Calculated properties

1. Ni3Si2 (Fdd2): r2SCAN optical dielectric constant (real part, 633 nm) 0.11, ε_2 at 633 nm 21
2. tetragonal Ca-Zr-Zn compound CaZr4Zn5(110) (No. 123), 4.7 Å thick: HSE06 electronic density of states near the Fermi level (within about 0.2 eV) 0.730 states/eV per atom
3. orthorhombic Ti2TaCN2 (No. 44): HSE03 electronic density of states near the Fermi level (within about 0.2 eV) 0.289 states/eV per atom
4. bixbyite In2O3 (Ia-3), C on O's site next to interstitial H: HSE06 (remark: the host may rearrange around C_O–H_i(+5); C_O–H_i(+5) may not be converged; the host may rearrange around C_O(+4)) binding energy E_b for C_O[+4] + H_i[+1] → (C_O-H_i)[+5] (> 0 is attractive) -1.10 eV
5. Ba4InSbO8 (Cmmm): r2SCAN rms vibrational amplitude of Sb in the a direction at 298 K 0.056 angstrom, square root of the b-axis mean-square displacement of Sb at 298 K 0.064 angstrom, rms thermal displacement of Sb atoms parallel to c at 298 K 0.056 angstrom, rms vibrational amplitude of O in the a direction at 298 K 0.101 angstrom, square root of the b-axis mean-square displacement of O at 298 K 0.095 angstrom, rms thermal displacement of O atoms parallel to c at 298 K 0.103 angstrom
6. tetragonal Nb-Pt compound NbPt3 (No. 139): PET-MAD-S 1.6 (machine-learned potential) formation energy from the elements -0.7 eV/atom
7. tetragonal TlGaSi2O6 (No. 88): r2SCAN density 4.62 g/cc, energy relative to competing phases -2 meV per atom, cohesive energy E_c 5.62 eV/atom
8. P21/m TaSe3(10-2) on I-42d MgGeAs2(110), fit 2: r2SCAN+rVV10 with HSE06 band edges (remark: this method failed a lab check: a barrier's change between two metals on one substrate) Schottky barrier Φ_n 1.15 eV, Schottky barrier Φ_p 0.368 eV
9. trigonal Zn2Hg4Se5Te (No. 156), biaxial ε_∥ = +1%, (10-10) plane: PET-MAD-S 1.6 (machine-learned potential) lowest optical phonon frequency at Γ (imaginary shown as negative) 17.95 cm⁻¹
10. orthorhombic Ni3(AsO4)2 (No. 64): r2SCAN+U calculated E_g^dir 3.12 eV
11. Ni5AlB2 (Immm): r2SCAN bandwidth of hyperbolic dispersion 0.00 eV, ⟨ε_2^inter⟩ (800–2500 nm) 43
12. Y2Rh5SnSi2 (P4/mbm): r2SCAN single-crystal elastic constant C11 233 GPa, single-crystal elastic constant C12 112 GPa, single-crystal elastic constant C13 126 GPa, single-crystal elastic constant C33 261 GPa, single-crystal elastic constant C44 67.4 GPa, single-crystal elastic constant C66 73.1 GPa
13. tetragonal Zr-Sc-Fe-Pd compound ZrScFePd (No. 139): HSEsol electronic density of states near the Fermi level (within about 0.4 eV) 0.538 states/eV per atom, DOS spin polarization near E_F -0.75 %, largest local spin magnetic moment μ_spin 2.736 μ_B
14. cubic Ti3MoN4 (titanium molybdenum nitride) (No. 221): r2SCAN mean atomic volume 10 Å^3/atom
15. Fr3NaBr4 (Cmmm): r2SCAN shifted to the HSE06 gap with spin–orbit coupling refractive index n (λ → ∞) 1.67, clamped-ion dielectric permittivity ε(∞) 2.79, real part of the complex refractive index at 589 nm 1.70, Δn(λ → ∞) 0.002, birefringence at 589 nm 0.003, constringence 33
16. tetragonal Dy2S2Te (No. 139): PBEsol density 6.744 g/cc, average nearest-neighbor distance 2.832 angstrom, a-axis length 4.330 angstrom, lattice parameter c 13.57 angstrom, avg. NN distance at the Dy site (4 neighbors) 2.642 angstrom
17. MoGaGe (P3212): r2SCAN compression modulus 175 GPa
18. orthorhombic La4C2Br5(001) (No. 71), outermost layer LaBr2, subsurface C: r2SCAN+rVV10 tensile surface stress τ averaged over in-plane directions -0.2 N/m
19. amorphous Ga0.38Bi0.36Te0.26O1.63: r2SCAN+rVV10 (remark: a learned potential made the glass; this method failed its lab check; its conductivities tend to be low) k_AF (T = 100 K) 0.297 W/(m·K), k_AF (T = 150 K) 0.384 W/(m·K), k_AF (T = 200 K) 0.446 W/(m·K), k_AF (T = 250 K) 0.489 W/(m·K), k_AF (T = 400 K) 0.558 W/(m·K), k_AF (T = 500 K) 0.579 W/(m·K)
20. cubic ZnNiCr4Se8 (zinc nickel chromium selenide) (No. 216): r2SCAN μ_0M_s 0.41 T, spin polarization at the Fermi level 99 %
21. P63/mmc CaIn2P2(0001)/P-421m BaS3(100), lattice match 2: r2SCAN+rVV10 with HSE06 band edges valence band offset of CaIn2P2 with respect to BaS3 2.04 eV, conduction band offset of CaIn2P2 with respect to BaS3 0.731 eV
22. TlMgMnBr5 (C2/c): r2SCAN+U+rVV10 magnetization M 0.0 μB per atom
23. amorphous Si0.68Mg0.32O1.68: r2SCAN+rVV10 (remark: a learned potential made the glass) κ_min (Cahill-Pohl, 300 K) 1.1 W/(m·K), Cahill–Pohl κ_min in the high-temperature limit 1.3 W/(m·K), longitudinal sound speed c_L 5.88 km s⁻¹, S-wave velocity 3.48 km s⁻¹
24. PdAu2Bi4 (R-3m): r2SCAN+rVV10 mean atomic volume 26 Å^3/atom
25. CuPt-ordered GaP0.5As0.5: M06-HF (remark: doubtful: the k-points may have missed a band edge, or a crossing of bands) calculated band gap E_g 6.1 eV [measured: GaP0.5As0.5 (alloy, F-43m): band gap 2.05 eV]
26. monoclinic V-Ni-Pt compound V2Ni6Pt (No. 12): r2SCAN absorptive part of the interband relative permittivity at 0.5 eV 70, absorptive part of the interband relative permittivity at 0.75 eV 58, absorptive part of the interband relative permittivity at 1 eV 51, absorptive part of the interband relative permittivity at 1.25 eV 52, absorptive part of the interband relative permittivity at 1.5 eV 57, absorptive part of the interband relative permittivity at 2 eV 51
27. orthorhombic Tb3NiGe2 (terbium nickel germanide) (No. 62): r2SCAN (remark: metallic, and in good metals electrons carry most of the heat) ratio of bulk modulus to shear modulus 1.71, longitudinal wave speed c_L 4.15 km s⁻¹, shear-wave speed c_s 2.38 km s⁻¹, v_m 2.64 km s⁻¹, Θ_D 279 K, lower limit of lattice thermal conductivity 0.62 W/(m·K)
28. NiPt4CuGa2 (P4/mmm): r2SCAN Ni-site V_zz 2.65 ×10²¹ V/m², η_Q(Ni) 0.00, magnitude of C_Q(Ni) 10.4 MHz, maximum nickel nuclear quadrupole resonance (NQR) frequency 5.20 MHz, Cu-site V_zz 0.89 ×10²¹ V/m², η_Q(Cu) 0.00
29. orthorhombic Eu5Cd2Sb5F (No. 63): r2SCAN+rVV10 Cd-site V_zz 3.87 ×10²¹ V/m², η_Q(Cd) 0.21, F-site V_zz 1.11 ×10²¹ V/m², η_Q(F) 0.14
30. VWN3 (Pca21): r2SCAN mean atomic volume 10 Å^3/atom
31. C9H8N4 (P21): r2SCAN+rVV10 hole effective mass along [010] 1.6 mₑ
32. monoclinic Zr(H2PO4)(PO4)·2H2O (No. 4), holes: r2SCAN with spin–orbit coupling (remark: The holes are so heavy that they may hop rather than move in bands, which the calculation assumes) Seebeck coefficient at 300 K and a carrier concentration of 1e+18 cm⁻³ 726 uV/K, Seebeck coefficient at 300 K and a carrier concentration of 1e+19 cm⁻³ 528 uV/K, Seebeck coefficient at 300 K and a carrier concentration of 1e+20 cm⁻³ 331 uV/K, Seebeck coefficient at 300 K and a carrier concentration of 1e+21 cm⁻³ 146 uV/K